Calculated properties

## D019 Ti3Al, substitutional tungsten on the aluminum site (W_Al), 1/6 substitution
GGA-PBEsol results
ΔE_sub: 1.98 eV

## MgRh2 (Fd-3m), substitutional platinum on the rhodium site (Pt_Rh), 1/16 substitution
r²SCAN+SOC results
ΔE_sub: -0.65 eV

## LaAuZnAs2 (P3m1), substitutional indium on the zinc site (In_Zn), 1/9 substitution
SevenNet-0 (machine-learned potential) results
ΔE_sub: 0.12 eV

## Ga8PAs7 (Cm), substitutional silicon on the gallium site (Si_Ga) (site 2 of 8), 1/16 substitution
rev-vdW-DF2 results
remark: doubtful: it includes the strain energy of another functional's geometry
ΔE_sub: 1.15 eV

## VPt3Te8 (P-3m1), substitutional tantalum on the platinum site (Ta_Pt) (site 2 of 2), 1/9 substitution
r²SCAN+D3(BJ) results
ΔE_sub: 1.47 eV

## Ti2Rh (I4/mmm), substitutional tantalum on the titanium site (Ta_Ti), 1/18 substitution
HSE06 results
ΔE_sub: 0.37 eV

## Ge3N4 (P31c), B substituting for Ge (site 2 of 2), 1 in 12
r²SCAN+D3(BJ) results
ΔE_sub: 0.77 eV

## Sc10Ge3Te3 (P31m), substitutional arsenic on the germanium site (As_Ge), 1/9 substitution
PET-OMAD-S (machine-learned potential) results
ΔE_sub: -0.61 eV

## Fe2CoGaC (P2/m), substitutional boron on the carbon site (B_C), 1/6 substitution
GGA-PBEsol results
ΔE_sub: 0.23 eV

## MgSc3S (Pm-3m), substitutional manganese on the magnesium site (Mn_Mg), 1/8 substitution
GGA-PBEsol results
ΔE_sub: 1.56 eV

## cinnabar (HgS), substitutional chromium on the mercury site (Cr_Hg), 1/12 substitution
r²SCAN+rVV10 results
ΔE_sub: -0.57 eV

## U2Ni12P7 (P-6), Hf substituting for U (18-fold site), 1 in 4
SevenNet-0 (machine-learned potential) results
ΔE_sub: -0.66 eV

## Sc3Ti2TaN6 (C2/m), Nb substituting for Ti, 1 in 6
r²SCAN results
ΔE_sub: 1.42 eV

## Cs2NaLi3As2 (Pm), substitutional mercury on the sodium site (Hg_Na), 1/4 substitution
GGA-PBEsol results
remark: doubtful
ΔE_sub: 0.43 eV

## La3Ni4Ga2 (C2/m), substitutional aluminum on the gallium site (Al_Ga), 1/6 substitution
r²SCAN results
ΔE_sub: 0.13 eV

## Ca4SeTe3 (Cmmm), substitutional arsenic on the selenium site (As_Se), 1/4 substitution
vdW-DF-cx results
remark: doubtful: it includes the strain energy of another functional's geometry
ΔE_sub: 2.76 eV